Calculated properties

Q: What does r²SCAN+rVV10 give for rhombohedral KHoS₂(0001)/hexagonal MoSe₂(0001), coincidence cell 2?
A: The interfacial work of separation is 0.306 J/m^2, the minimum interfacial distance is 3.27 Å and the interface dipole potential step ΔV is -2.85 eV.

Q: What does r²SCAN+rVV10 give for Fm-3m Pt(111) on Im-3m Nb(111), fit 3?
A: The interfacial work of separation is 5.32 J/m^2, the minimum interfacial distance is 2.53 Å and the contact potential difference is 1.86 eV.

Task: estimate the r²SCAN+rVV10 result for orthorhombic SrHfO₃(101)/cubic Ge(100), coincidence cell 3.
Answer: interfacial work of separation 1.02 J/m^2, minimum interfacial distance 1.91 Å and interface dipole potential step ΔV -1.62 eV

Task: estimate the r²SCAN+rVV10 result for fcc Pt(100)/trigonal Ti₂O(011̄1).
Answer: interfacial work of separation 5.22 J/m^2, minimum interfacial distance 2.35 Å and contact potential difference 2.21 eV

Task: estimate the r²SCAN+rVV10 result for orthorhombic Bi₂TeO₆(010)/tetragonal Ga₂AsP(001) [zincblende (100)].
Answer: interfacial work of separation 1.92 J/m^2, minimum interfacial distance 1.57 Å and interface dipole potential step ΔV 2.02 eV

Q: What does r²SCAN+rVV10 give for cubic SrTiO₃(100)/tetragonal SrTiN₂(001), coincidence cell 2?
A: The interfacial work of separation is 1.06 J/m^2, the minimum interfacial distance is 1.87 Å and the interface dipole potential step ΔV is 1.60 eV.

Q: What does r²SCAN+rVV10 give for the Bi(0001)–SiO₂(0001) (quartz structure) interface (remark: this method failed a lab check: a work of adhesion's change between two substrates)?
A: The interfacial work of separation is 0.20 J/m^2 and the work of adhesion (capped at twice the metal surface energy) is 0.20 J/m^2.

Task: estimate the r²SCAN+rVV10 result for hexagonal MoS₂(0001)/rhombohedral ZnPdF₆(011̄2).
Answer: interfacial work of separation 0.29 J/m^2, minimum interfacial distance 2.77 Å and interface dipole potential step ΔV -2.01 eV

Task: estimate the r²SCAN+rVV10 result for orthorhombic TiGe₂(111)/tetragonal BaTiO₃(210) (remark: this method failed a lab check: work of separation).
Answer: interfacial work of separation 1.10 J/m^2

Q: What does r²SCAN+rVV10 give for P4mm BaTiO3(110) on Pnma P2O5(100)?
A: The interfacial work of separation is 1.18 J/m^2, the minimum interfacial distance is 1.50 Å and the interface dipole potential step ΔV is -2.16 eV.

Task: estimate the r²SCAN+rVV10 result for monoclinic HfTe₃(001)/tetragonal SnF₄(001) (remark: this method failed a lab check: work of separation).
Answer: interfacial work of separation 0.268 J/m^2

Q: What does r²SCAN+rVV10 give for orthorhombic ZrTe₅(010)/orthorhombic Sr₂PdO₃(001) (remark: this method failed a lab check: work of separation)?
A: The interfacial work of separation is 0.33 J/m^2.

Task: estimate the r²SCAN+rVV10 result for orthorhombic KAs(010)/trigonal HfSe₂(0001).
Answer: interfacial work of separation 0.385 J/m^2, minimum interfacial distance 3.20 Å and interface dipole potential step ΔV -2.78 eV

Task: estimate the r²SCAN+rVV10 result for cubic LaTe(100)/tetragonal Cu₂ZnGeSe₄(001) (remark: this method failed a lab check: work of separation).
Answer: interfacial work of separation 1.49 J/m^2

Task: estimate the r²SCAN+rVV10 result for Cu(001) on K-ended KMgF3(001) (cubic perovskite structure) (remark: this method failed a lab check: a work of adhesion's change between two substrates).
Answer: interfacial work of separation 0.31 J/m^2, work of adhesion (capped at twice the metal surface energy) 0.31 J/m^2 and Young's contact angle 148 deg

Task: estimate the r²SCAN+rVV10 result for AlB2-type YbSi₂(112̄0)/α-W(110).
Answer: interfacial work of separation 3.64 J/m^2, minimum interfacial distance 2.46 Å and contact potential difference -1.02 eV

Task: estimate the r²SCAN+rVV10 result for Pnma BaBr2(001) on Pm-3m BaSnO3(100).
Answer: interfacial work of separation 0.862 J/m^2, minimum interfacial distance 2.63 Å and interface dipole potential step ΔV 0.164 eV

Task: estimate the r²SCAN+rVV10 result for P4/mmm TaRu(101) on Cc Cu2SiSe3(010) (remark: this method failed a lab check: work of separation).
Answer: interfacial work of separation 2.61 J/m^2

Q: What does r²SCAN+rVV10 give for cubic V₃Ge(110)/cubic Fe(110)?
A: The interfacial work of separation is 5.34 J/m^2, the minimum interfacial distance is 2.35 Å and the contact potential difference is -1.26 eV.

Task: estimate the r²SCAN+rVV10 result for cubic ZnS(100)/rhombohedral La₄Ti₃O₁₂(101̄4).
Answer: interfacial work of separation 1.03 J/m^2, minimum interfacial distance 1.99 Å and interface dipole potential step ΔV 1.92 eV

Task: estimate the r²SCAN+rVV10 result for hexagonal Sr(0001)/hexagonal SrAgP(0001) (remark: this method failed a lab check: work of separation).
Answer: interfacial work of separation 1.59 J/m^2

Q: What does r²SCAN+rVV10 give for orthorhombic PdSi(011)/orthorhombic BeSiN₂(100) (remark: this method failed a lab check: work of separation)?
A: The interfacial work of separation is 2.18 J/m^2.

Q: What does r²SCAN+rVV10 give for cubic RbCl(100)/monoclinic HfO₂(111̄)?
A: The interfacial work of separation is 0.427 J/m^2, the minimum interfacial distance is 2.69 Å and the interface dipole potential step ΔV is -1.17 eV.

Task: estimate the r²SCAN+rVV10 result for Pb(001) on KCl(001) (rock salt structure) (remark: this method failed a lab check: a work of adhesion's change between two substrates).
Answer: interfacial work of separation 0.21 J/m^2, work of adhesion (capped at twice the metal surface energy) 0.21 J/m^2 and Young's contact angle 123 deg

Q: What does r²SCAN+rVV10 give for the Bi(0001)–Ta₂C(011̄2) (anti-CdI2 type) interface?
A: The interfacial work of separation is 2.05 J/m^2, the work of adhesion (capped at twice the metal surface energy) is 0.622 J/m^2, the Young's contact angle is 0 deg and the interfacial distance is 1.58 Å.

Q: What does r²SCAN+rVV10 give for Pnma SrCO3(001) on P63/mmc MoTe2(0001)?
A: The interfacial work of separation is 0.30 J/m^2, the minimum interfacial distance is 3.21 Å and the interface dipole potential step ΔV is -0.39 eV.

Task: estimate the r²SCAN+rVV10 result for Fm-3m Li2S(111) on R-3c Al2O3(0001).
Answer: interfacial work of separation 1.48 J/m^2, minimum interfacial distance 1.89 Å and interface dipole potential step ΔV -0.653 eV

Q: What does r²SCAN+rVV10 give for Fm-3m Ni(100) on Fm-3m YN(100) (remark: this method failed a lab check: work of separation)?
A: The interfacial work of separation is 2.37 J/m^2.

Q: What does r²SCAN+rVV10 give for cubic NiMnSb(111)/rhombohedral Bi₂Se₃(0001) (remark: this method failed a lab check: work of separation)?
A: The interfacial work of separation is 1.76 J/m^2.

Q: What does r²SCAN+rVV10 give for tetragonal MnIr(110)/cubic Co₂MnSi(110)?
A: The interfacial work of separation is 4.60 J/m^2, the minimum interfacial distance is 2.38 Å and the contact potential difference is 0.05 eV.

Q: What does r²SCAN+rVV10 give for cubic Ge(110)/orthorhombic LaScO₃(100)?
A: The interfacial work of separation is 1.39 J/m^2, the minimum interfacial distance is 1.92 Å and the interface dipole potential step ΔV is 1.72 eV.

Task: estimate the r²SCAN+rVV10 result for cubic BAs(100)/tetragonal RuIn₃(001).
Answer: interfacial work of separation 2.39 J/m^2, minimum interfacial distance 2.36 Å and interface dipole potential step ΔV 1.08 eV